Simulation summary

monoclinic MnRuCl6 (space group #12) was studied in r2SCAN+rVV10, where its cell volume V (Z = 2) equals 363.5 Å³.

Within r2SCAN+U, monoclinic tungstic oxide (WO3) (space group #9) is found to have a cell volume V of 540.2 Å³ and a number of atoms in the cell of 32.

ZrMo3CN (space group Imm2) was studied in DFT (PBEsol), where its cell volume V (12 atoms) equals 152.4 Å³.

monoclinic SrRu2Si (space group #11) was studied in r2SCAN meta-GGA, where its cell volume V equals 1834 Å³ and its number of formula units Z equals 20.

tetragonal Sr2SeH2 (space group #139) was studied in SCAN, where its cell volume V (Z = 2) equals 201.5 Å³ and its volume per atom equals 20.15 Å³.

monoclinic SrNi2V2O8·2H2O (space group #12) was studied in r2SCAN+U, where its cell volume V equals 394.1 Å³ and its number of formula units Z equals 2.

Within GFN1-xTB (tight binding), tetragonal ordered InP0.6As0.4 (space group #119) is found to have a cell volume V (20 atoms) of 542.8 Å³.

tetragonal ordered Mg0.4Hg0.2Zn0.4Se (space group #119) was studied in r2SCAN meta-GGA, where its cell volume V equals 508.2 Å³, its number of atoms in the cell equals 20 and its volume per atom equals 25.41 Å³.